Calculated properties

* Sc$_{4}$RuIn [C2/c]: r2SCAN mean Bader basin volume (Sc) 15.2 Å³, mean Bader basin volume (Ru) 31.9 Å³, mean Bader basin volume (In) 44.5 Å³
* antiperovskite Sr$_{3}$SnO [Pm$\bar{3}$m], oxygen self-interstitial, in the growth that favours it most: r2SCAN+rVV10 with HSE06 band edges (remark: further charges may be stable) formation energy with Fermi level in mid gap 1.65 eV